## orthorhombic Hf₂ZrCN₂ [No. 44]
SOGGA results
volume of the conventional unit cell: 140.7 Å³
number of atoms in the cell: 12

## orthorhombic MgCd₃S₂Se₂ [No. 65]
r2SCAN meta-GGA results
cell volume: 338.5 Å³
number of formula units Z: 2
volume per atom: 21.16 Å³

## Zr3VIn2C2 [P3m1]
r2SCAN meta-GGA results
unit cell volume (Z = 1): 137.0 Å³
volume per atom: 17.13 Å³

## Cd6STe5 [C222]
r2SCAN meta-GGA results
unit cell volume (Z = 2): 801.7 Å³

## TlSe-type In₀.₅Ga₀.₅Te
rev-vdW-DF2 results
cell volume (16 atoms): 478.8 Å³

## monoclinic ZnTeO₄ [No. 13]
DFT (PBE) results
conventional cell volume: 140.6 Å³
number of formula units Z: 2

## orthorhombic RuTa₁₁ [No. 71]
r2SCAN meta-GGA results
cell volume (24 atoms): 421.8 Å³
volume per atom: 17.57 Å³

## monoclinic SnAlBa₂As [No. 11]
vdW-DF results
volume of the unit cell (10 atoms): 382.4 Å³

## trigonal Zn₅N₃ [No. 164]
r2SCAN meta-GGA results
volume of the conventional unit cell (80 atoms): 1056 Å³

## Sr2ZrSnO6 [P4/m]
PET-OMat-S (machine-learned potential) results
unit cell volume (10 atoms): 140.2 Å³
volume per atom: 14.02 Å³

## cubic SnZrSrBaO₆ [No. 216]
r2SCAN meta-GGA results
unit cell volume: 565.6 Å³
number of atoms in the cell: 40
volume per atom: 14.14 Å³

## orthorhombic GaCa₂F₇ [No. 62]
r2SCAN meta-GGA results
unit cell volume (Z = 4): 532.4 Å³

## CrB-type NbB
DFT (PBEsol) results
unit cell volume (8 atoms): 89.77 Å³

## BaNb2O6 [C2/m]
r2SCAN meta-GGA results
unit-cell volume (18 atoms): 282.4 Å³

## trigonal Zn₃PbS₄ [No. 156]
r2SCAN meta-GGA results
unit cell volume: 181.0 Å³
number of formula units Z: 1
volume per atom: 22.62 Å³

## Sr2PbNbO6 [Fm-3m]
r2SCAN meta-GGA results
unit cell volume: 602.0 Å³
number of formula units Z: 4

## TiCo [Pm-3m]
DFT (PBE) results
remark: doubtful
conventional cell volume (2 atoms): 26.20 Å³
volume per atom: 13.10 Å³

## triclinic Ca₄P₆O₁₉ [No. 2]
r2SCAN meta-GGA results
volume of the unit cell (58 atoms): 747.0 Å³

## hexagonal CoRuTa [No. 194]
r2SCAN meta-GGA results
unit cell volume (Z = 2): 81.87 Å³
volume per atom: 13.65 Å³

## monoclinic TiZrSi₂ [No. 6]
DFT (PBEsol) results
unit cell volume: 255.4 Å³
number of formula units Z: 4
volume per atom: 15.97 Å³

## orthorhombic Ga2Se3 [Imm2]
AM05 results
cell volume V: 255.6 Å³
number of formula units Z: 2

## rhombohedral GaAsP₂Te₆ [No. 146]
vdW-DF-cx results
conventional cell volume (hexagonal axes, Z = 3): 871.8 Å³
volume per atom: 29.06 Å³

## WZrTi2N2 [Amm2]
PET-OMAD-S (machine-learned potential) results
unit cell volume: 153.9 Å³
number of formula units Z: 2
volume per atom: 12.83 Å³

## trigonal HgCdSTe [No. 156]
RPBE results
unit cell volume: 131.5 Å³
number of formula units Z: 1

## rhombohedral TaAgO₃ [No. 161]
BEEF-vdW results
unit-cell volume (hexagonal axes): 379.5 Å³
number of formula units Z: 6

## MgPdV2O6 [C2/c]
r²SCAN+U results
conventional cell volume: 448.8 Å³
number of formula units Z: 4
volume per atom: 11.22 Å³

## tetragonal BiCd₄YO₄ [No. 123]
DFT-LDA results
unit-cell volume: 176.5 Å³
number of formula units Z: 1
volume per atom: 17.65 Å³

## monoclinic RuLuCa₂O₆ [No. 12]
HSE06 hybrid DFT results
volume of the conventional unit cell (Z = 2): 252.8 Å³

## tetragonal ZnZr₂Mg [No. 99]
r2SCAN meta-GGA results
cell volume: 82.08 Å³
number of formula units Z: 1
volume per atom: 20.52 Å³

## brookite TiO₂
DFT (PBE) results
unit cell volume (Z = 8): 263.8 Å³

## tetragonal Ru₂NbTi [No. 123]
r2SCAN meta-GGA results
unit cell volume: 60.28 Å³
number of formula units Z: 1

## tetragonal TiAl₂SrO₆ [No. 123]
MACE-MPA-0 (machine-learned potential) results
unit-cell volume: 101.3 Å³
number of atoms in the cell: 10